Computed values

compound, symmetry, functional, result
TlCrH2Cl8, P-1, r2SCAN+U+rVV10, principal EFG component Vzz at the H site 0.70 ×10²¹ V/m²; H quadrupolar asymmetry parameter ηQ 0.25; magnitude of e²qQ/h at the H site 0.048 MHz; highest zero-field quadrupole resonance frequency of the H nuclei 0.039 MHz
Al2B3N4P, "Imm2, no. 44", PET-OMAD-S (machine-learned potential), Debye temperature derived from elastic moduli 1106 K
PrEr3S6, "P2_1/m, no. 11", DFT (r2SCAN), energy separation ΔE to the next valence band 0.32 eV
HfNbMo14, "Cmmm, no. 65", DFT (r2SCAN), imaginary part of the interband dielectric function at 3 eV 23; imaginary part of the interband dielectric function at 5 eV 17